Calculated properties

| Formula | Space group | Theory | Remark | Result |
|---|---|---|---|---|
| Ti₂Ge | I4/mcm | PET-MAD-S 1.6 (machine-learned potential) | - | volume of the unit cell 194.5 Å³; number of atoms in the cell 12; volume per atom 16.21 Å³ |
| RbInAsH | P6₃mc | GGA-PBEsol | - | volume of the unit cell (8 atoms) 205.1 Å³ |
| Sr₂TlInBr₂Cl₄ | P1 | vdW-DF-cx | doubtful: it relaxed to a cell whose proportions differ from the given one's by over 8% | volume of the unit cell 337.0 Å³; number of formula units Z 1 |
| Ba₃Mn₂O₅ | Immm | r²SCAN | not the ground state | volume of the unit cell (20 atoms) 328.5 Å³ |